{"compound": "Mg2VSbO6", "space_group": "R3", "method": "r2SCAN", "root-mean-square displacement of oxygen along the c axis at 298 K [Å]": 0.073, "u_rms,⊥c(O, 298 K) [Å]": 0.068}
{"compound": "triclinic Bi₂CuF₁₂", "space_group": "P-1, no. 2", "method": "r²SCAN+rVV10", "root-mean-square displacement of fluorine atoms along a at 298 K [Å]": 0.140, "rms displacement of F along the b axis at 298 K [Å]": 0.135, "root-mean-square displacement of fluorine along the c axis at 298 K [Å]": 0.138}
{"compound": "SrCaSb", "space_group": "I4/mmm", "method": "r²SCAN+rVV10", "root-mean-square displacement of strontium along the c axis at 298 K [Å]": 0.097, "u_rms,⊥c(Sr, 298 K) [Å]": 0.116, "root-mean-square displacement of calcium along the c axis at 298 K [Å]": 0.115, "u_rms,⊥c(Ca, 298 K) [Å]": 0.104, "root-mean-square displacement of antimony along the c axis at 298 K [Å]": 0.091, "u_rms,⊥c(Sb, 298 K) [Å]": 0.101}
{"compound": "post-perovskite CaSnO₃", "method": "r2SCAN", "root-mean-square displacement of oxygen atoms along a at 298 K [Å]": 0.071, "rms displacement of O along the b axis at 298 K [Å]": 0.072, "root-mean-square displacement of oxygen along the c axis at 298 K [Å]": 0.074}
{"compound": "ZrNb(PO4)3", "space_group": "R3c", "method": "r2SCAN", "root-mean-square displacement of zirconium along the c axis at 298 K [Å]": 0.073, "u_rms,⊥c(Zr, 298 K) [Å]": 0.068, "root-mean-square displacement of niobium along the c axis at 298 K [Å]": 0.069, "u_rms,⊥c(Nb, 298 K) [Å]": 0.063, "root-mean-square displacement of phosphorus along the c axis at 298 K [Å]": 0.081, "u_rms,⊥c(P, 298 K) [Å]": 0.073}
{"compound": "delta-Y₂S₃", "method": "r2SCAN", "root-mean-square displacement of yttrium atoms along a at 298 K [Å]": 0.088, "rms displacement of Y along the b axis at 298 K [Å]": 0.084, "root-mean-square displacement of yttrium along the c axis at 298 K [Å]": 0.092, "root-mean-square displacement of sulfur atoms along a at 298 K [Å]": 0.089, "rms displacement of S along the b axis at 298 K [Å]": 0.089, "root-mean-square displacement of sulfur along the c axis at 298 K [Å]": 0.091}
{"compound": "α-CrPO₄", "method": "r²SCAN+U", "root-mean-square displacement of oxygen atoms along a at 298 K [Å]": 0.081, "rms displacement of O along the b axis at 298 K [Å]": 0.072, "root-mean-square displacement of oxygen along the c axis at 298 K [Å]": 0.076}
{"compound": "orthorhombic Sm₂TiO₅", "method": "r2SCAN", "root-mean-square displacement of samarium atoms along a at 298 K [Å]": 0.068, "rms displacement of Sm along the b axis at 298 K [Å]": 0.060, "root-mean-square displacement of samarium along the c axis at 298 K [Å]": 0.067, "root-mean-square displacement of titanium atoms along a at 298 K [Å]": 0.060, "rms displacement of Ti along the b axis at 298 K [Å]": 0.063, "root-mean-square displacement of titanium along the c axis at 298 K [Å]": 0.061}